First-principles data

Crystal, Space group, Method, Result
orthorhombic Cd4SeTe3, Cmmm, r2SCAN meta-GGA, conventional cell volume (16 atoms) 429.5 Å³; volume per atom 26.84 Å³
orthorhombic BaSBr, Immm, HSE06 hybrid DFT, conventional cell volume 427.9 Å³; number of atoms in the cell 12
trigonal Cs2LiRhBr6, P-3m1, r2SCAN meta-GGA, conventional cell volume (10 atoms) 318.5 Å³; volume per atom 31.85 Å³
tetragonal SnPb3F12, P4/mmm, GGA-PBEsol, conventional cell volume (Z = 1) 350.0 Å³; volume per atom 21.88 Å³
orthorhombic CaNiGe2, Cmcm, GGA-PBEsol, conventional cell volume 286.4 Å³; number of formula units Z 4; volume per atom 17.90 Å³
orthorhombic Ba2BiCu4O8, Cmmm, r2SCAN+U, conventional cell volume 416.1 Å³; number of atoms in the cell 30
orthorhombic Zr8Co3Cu, C222, MACE-MPA-0 (machine-learned potential), conventional cell volume (Z = 2) 448.2 Å³; volume per atom 18.67 Å³
orthorhombic BaSiOSe2, P212121, GGA-PBEsol, conventional cell volume 487.5 Å³; number of formula units Z 4
rhombohedral Mg2CdZn2Te5, R3m, GGA-PBEsol, conventional cell volume (hexagonal axes) 938.2 Å³; number of formula units Z 3
NaLiAg2Sr2S4, Cm, optB88-vdW, conventional cell volume (20 atoms) 456.1 Å³; volume per atom 22.81 Å³
B2 TiRu, Pm-3m, CHGNet 0.3.0 (machine-learned potential), conventional cell volume 29.37 Å³; number of atoms in the cell 2
orthorhombic SrCaZr2O6, Cmmm, rigid-ion Morse (force field), conventional cell volume (20 atoms) 274.8 Å³